At the r2SCAN+rVV10 level, Rb2Li2TiTe4 in P42/mcm, #132 (temperature: 300) shows a phonon thermal conductivity κ_ph in the direction where it is highest, from the Boltzmann equation with r2SCAN at 300 K of 0.58 W/(m K), a minimum principal component of κ_ph(300 K) from the BTE at the r²SCAN level of 0.45 W/(m K), a r2SCAN Boltzmann-transport lattice thermal conductivity anisotropy (highest/lowest direction) at 300 K of 1.28, a mean κ_lat at 300 K with no phonon–isotope scattering (r2SCAN phonon BTE) of 0.55 W/(m K), a mode-averaged phonon linewidth normalized by frequency at 300 K in r2SCAN with van der Waals corrections of 3.3 % and a relative coherence contribution to the lattice thermal conductivity at 300 K (dispersion-corrected r2SCAN) of 15 %.
At the r²SCAN level, KSb(PO4)2 in R-3, #148 (temperature: 300) shows a phonon thermal conductivity κ_ph in the direction where it is highest, from the Boltzmann equation with r2SCAN at 300 K of 2.85 W/(m K), a mean κ_lat at 300 K with no phonon–isotope scattering (r2SCAN phonon BTE) of 2.22 W/(m K), a four-phonon scattering rate of heat-carrying phonons normalized to their total rate at 300 K (Boltzmann equation, r2SCAN functional) of 25 % and a Λ_50 at 300 K (phonon BTE, r2SCAN) of 10.5 nm.
According to r²SCAN, TmPS in Pnma, #62 (temperature: 300) has a phonon thermal conductivity κ_ph in the direction where it is highest, from the Boltzmann equation with r2SCAN at 300 K of 8.57 W/(m K), a mean κ_lat at 300 K with no phonon–isotope scattering (r2SCAN phonon BTE) of 6.63 W/(m K), a four-phonon scattering rate of heat-carrying phonons normalized to their total rate at 300 K (Boltzmann equation, r2SCAN functional) of 5 % and a Λ_50 at 300 K (phonon BTE, r2SCAN) of 30.2 nm.
According to r²SCAN, BaAl2Si2O8 in P-3c1 (temperature: 300) has a phonon thermal conductivity κ_ph in the direction where it is highest, from the Boltzmann equation with r2SCAN at 300 K of 5.06 W/(m K), a mean κ_lat at 300 K with no phonon–isotope scattering (r2SCAN phonon BTE) of 4.01 W/(m K), a four-phonon scattering rate of heat-carrying phonons normalized to their total rate at 300 K (Boltzmann equation, r2SCAN functional) of 15 % and a Λ_50 at 300 K (phonon BTE, r2SCAN) of 5.6 nm.
At the r²SCAN level, Cs2HfCl6 in P-3m1, #164 (temperature: 300) shows a phonon thermal conductivity κ_ph in the direction where it is highest, from the Boltzmann equation with r2SCAN at 300 K of 0.47 W/(m K), a mean κ_lat at 300 K with no phonon–isotope scattering (r2SCAN phonon BTE) of 0.43 W/(m K), a four-phonon scattering rate of heat-carrying phonons normalized to their total rate at 300 K (Boltzmann equation, r2SCAN functional) of 23 % and a Λ_50 at 300 K (phonon BTE, r2SCAN) of 5.2 nm.
According to r2SCAN+D4, LuSCl in Pmmn, #59 (temperature: 300) has a phonon thermal conductivity κ_ph in the direction where it is highest, from the Boltzmann equation with r2SCAN at 300 K of 11.29 W/(m K), a mean κ_lat at 300 K with no phonon–isotope scattering (r2SCAN phonon BTE) of 6.83 W/(m K), a four-phonon scattering rate of heat-carrying phonons normalized to their total rate at 300 K (Boltzmann equation, r2SCAN functional) of 16 % and a Λ_50 at 300 K (phonon BTE, r2SCAN) of 47.8 nm.